Computed values

Calculations on CuHg2GaTe3S [Cm] with hybrid DFT (HSE06) yield an electron band mass of 0.06 mₑ.
With r2SCAN+rVV10, we obtain for C15H15BrN2O3 [P-1] an electron band mass of 9.70 mₑ.
Calculations on scandium tungstate [P2/c] with DFT (r2SCAN) yield an electron band mass of 6.90 mₑ.
With DFT (r2SCAN), we obtain for Ca5Sn2P6 [Pbam] an electron band mass of 0.28 mₑ.